Y6C2Te3Se (C2/m) was studied in DFT (r2SCAN), where its interband ε2 at 3 eV equals 5.9 and its interband ε2 at 5 eV equals 9.7. Ta4Ni2C (Fd-3m) was studied in DFT (r2SCAN), where its interband ε2 at 0.5 eV equals 67, its interband ε2 at 0.75 eV equals 44, its interband ε2 at 1 eV equals 34, its interband ε2 at 1.25 eV equals 26, its interband ε2 at 1.5 eV equals 23 and its interband ε2 at 2 eV equals 23. La8P3Te4Se (R-3m) was studied in r2SCAN+rVV10, where its interband ε2 at 3 eV equals 5.1 and its interband ε2 at 5 eV equals 8.8. Within DFT (r2SCAN), La2MgRh3As4 (P-4m2) is found to have an interband ε2 at 0.5 eV of 42, an interband ε2 at 0.75 eV of 25, an interband ε2 at 1 eV of 27, an interband ε2 at 1.25 eV of 17, an interband ε2 at 1.5 eV of 13 and an interband ε2 at 2 eV of 11. CaGa8 (I4/mmm) was studied in DFT (r2SCAN), where its interband ε2 at 3 eV equals 11 and its interband ε2 at 5 eV equals 2.1. Within DFT (r2SCAN), Ni2MnGa (I4/mmm) is found to have an interband ε2 at 0.5 eV of 8.9, an interband ε2 at 0.75 eV of 7.6, an interband ε2 at 1 eV of 9.0, an interband ε2 at 1.25 eV of 9.2, an interband ε2 at 1.5 eV of 11 and an interband ε2 at 2 eV of 13. Sc3IrPd2 (P4/mmm) was studied in DFT (r2SCAN), where its interband ε2 at 0.5 eV equals 49, its interband ε2 at 0.75 eV equals 33, its interband ε2 at 1 eV equals 28, its interband ε2 at 1.25 eV equals 17, its interband ε2 at 1.5 eV equals 11 and its interband ε2 at 2 eV equals 8.6. Ca2Zn3Al (Fmmm) was studied in DFT (r2SCAN), where its interband ε2 at 3 eV equals 4.5 and its interband ε2 at 5 eV equals 5.0. Within DFT (r2SCAN), Mg2Rh3Ge (P-3m1) is found to have an interband ε2 at 0.5 eV of 29, an interband ε2 at 0.75 eV of 29, an interband ε2 at 1 eV of 24, an interband ε2 at 1.25 eV of 23, an interband ε2 at 1.5 eV of 22 and an interband ε2 at 2 eV of 17. BaY4Zn5 (P4/mmm) was studied in DFT (r2SCAN), where its interband ε2 at 0.5 eV equals 49, its interband ε2 at 0.75 eV equals 30, its interband ε2 at 1 eV equals 19, its interband ε2 at 1.25 eV equals 18, its interband ε2 at 1.5 eV equals 18 and its interband ε2 at 2 eV equals 17. Within r2SCAN+rVV10, Sr2IrAl (R3m) is found to have an interband ε2 at 3 eV of 6.5 and an interband ε2 at 5 eV of 2.2. Within DFT (r2SCAN), Au2HfAl (P6_3/mmc) is found to have an interband ε2 at 3 eV of 18 and an interband ε2 at 5 eV of 10.